Calculated properties

formula, space group, method, result
In6SnS8, Fm-3m, r2SCAN+rVV10, magnetic moment 0.0 μB/atom
orthorhombic BaPdS2(010) grown on tetragonal ZnF2(101), -, r2SCAN+rVV10 with HSE06 band edges, valence band lineup (film measured from the substrate) 3.89 eV; conduction band lineup (film measured from the substrate) -1.06 eV
Ca4 Cl1 I1 N2, R-3m, LDA, lowest q = 0 optical phonon frequency ν_opt (minus sign if imaginary) 68.18 cm⁻¹
Ba1 Li1 O3 Pu1, P21/m, r2SCAN, modulus of the Pu atomic spin moment with SO coupling 4.12 Bohr magnetons